Computed values

Within r2SCAN+rVV10, wurtzite ZnTe (P6<sub>3</sub>mc, No. 186) is found to have a cell volume V of 112.5 Å³, a number of formula units Z of 2 and a volume per atom of 28.12 Å³.
Within PBEsol, Ba3SrCa2 (P4/mmm) is found to have a cell volume of 308.4 Å³ and a number of formula units Z of 1.
Within PBEsol, Zr<sub>2</sub>Pt<sub>2</sub>GaSb (zirconium platinum gallium antimonide) (I-42d, No. 122) is found to have a volume of the unit cell (Z = 4) of 486.6 Å³ and a volume per atom of 20.28 Å³.
TiWAlC (titanium tungsten aluminum carbide) (P6<sub>3</sub>mc, No. 186) was studied in r2SCAN, where its cell volume V (Z = 2) equals 106.6 Å³ and its volume per atom equals 13.32 Å³.
Cd<sub>4</sub>Se<sub>3</sub>Te (Pm, No. 6) was studied in LDA, where its unit-cell volume equals 226.8 Å³, its number of formula units Z equals 1 and its volume per atom equals 28.36 Å³.
MnZrSe<sub>3</sub> (manganese zirconium selenide) (P2<sub>1</sub>/m, No. 11) was studied in r2SCAN+rVV10, where its volume of the conventional unit cell (Z = 4) equals 455.0 Å³ and its volume per atom equals 22.75 Å³.
the Ti-Mn-Ir compound TiMnIr<sub>2</sub> (Fm-3m, No. 225) was studied in PBE, where its conventional cell volume equals 234.2 Å³ and its number of formula units Z equals 4.
Within r2SCAN+rVV10, Ra<sub>3</sub>Sn<sub>2</sub>S<sub>7</sub> (radium tin sulfide) (P2<sub>1</sub>/c, No. 14) is found to have a unit cell volume of 1461 Å³, a number of atoms in the cell of 48 and a volume per atom of 30.43 Å³.
Within BEEF-vdW, PtTiSSe<sub>3</sub> (P3m1, No. 156) (remark: doubtful: it relaxed to a cell whose proportions differ from the given one's by over 8%) is found to have a volume of the unit cell of 142.2 Å³ and a number of formula units Z of 1.
ZnBa<sub>3</sub>As<sub>2</sub>O (P4/mmm, No. 123) was studied in SevenNet-l3i5 (machine-learned potential), where its unit cell volume (Z = 1) equals 236.7 Å³ and its volume per atom equals 33.81 Å³.
Within r2SCAN+D3(BJ), C<sub>2</sub>H<sub>4</sub>N<sub>2</sub>Se<sub>2</sub> (P2<sub>1</sub>/c, No. 14) is found to have a conventional cell volume (20 atoms) of 268.4 Å³.
Within PBEsol, the V-Pt-Pd compound VPtPd<sub>6</sub> (P4/mmm, No. 123) is found to have a cell volume V of 114.7 Å³ and a number of atoms in the cell of 8.
MgZnP<sub>4</sub> (magnesium zinc phosphide) (Pc, No. 7) was studied in r2SCANh, where its unit-cell volume equals 255.4 Å³ and its number of formula units Z equals 2.
Within revTPSS, the Sr-Ca-Pt-Zn compound SrCaPt<sub>3</sub>Zn (R3m, No. 160) is found to have a conventional cell volume (hexagonal axes, Z = 3) of 337.9 Å³.
Within r2SCAN+rVV10, MnNb<sub>2</sub>S<sub>6</sub> (manganese niobium sulfide) (C2/m, No. 12) (remark: not the ground state) is found to have a volume of the conventional unit cell of 351.0 Å³ and a number of formula units Z of 2.
K2MgZrS4 (P2/m) was studied in Hartree-Fock, where its cell volume V equals 199.1 Å³ and its number of atoms in the cell equals 8.
Within SevenNet-l3i5 (machine-learned potential), the Ru-Ni-Al compound RuNiAl<sub>3</sub> (I4mm, No. 107) is found to have a unit cell volume of 133.7 Å³ and a number of atoms in the cell of 10.
double perovskite WCdBa<sub>2</sub>O<sub>6</sub> was studied in HSEsol, where its conventional cell volume equals 566.2 Å³, its number of formula units Z equals 4 and its volume per atom equals 14.15 Å³.
Within r2SCAN, LuMn<sub>3</sub>B<sub>2</sub> (lutetium manganese boride) (P6/mmm, No. 191) is found to have a unit cell volume of 71.28 Å³ and a number of atoms in the cell of 6.
V<sub>2</sub>CH (P3m1, No. 156) was studied in r2SCAN, where its volume of the conventional unit cell (4 atoms) equals 35.00 Å³ and its volume per atom equals 8.750 Å³.
CdIr2Sn2 (P-3m1) was studied in HISS, where its volume of the conventional unit cell equals 94.94 Å³ and its number of formula units Z equals 1.
Within PBEsol, Al2Ir (P4/mmm) is found to have a volume of the conventional unit cell of 50.61 Å³ and a number of formula units Z of 1.
Within PBEsol, the Co-Ag-Al compound CoAg<sub>6</sub>Al (P4/mmm, No. 123) is found to have a conventional cell volume of 125.2 Å³ and a number of atoms in the cell of 8.
FeHf(BO3)2 (R-3) was studied in PBE, where its volume of the unit cell (hexagonal axes, 30 atoms) equals 308.7 Å³.